DFT results

According to PBEsol on HSE06 bands with spin–orbit coupling, tetragonal Al<sub>2</sub>PAs in #115 (-1% biaxial strain parallel to (110)) has an electron mobility at 300 K (mean over directions) of 554.4 cm²/(V s), an electron mobility at 300 K (in the strained plane, on average) of 478.9 cm²/(V s), an electron mobility at 300 K (normal to the strained plane) of 705.3 cm²/(V s), a hole mobility at 300 K (mean over directions) of 183.7 cm²/(V s), a hole mobility at 300 K (in the strained plane, on average) of 191.2 cm²/(V s) and a hole mobility at 300 K (normal to the strained plane) of 168.7 cm²/(V s).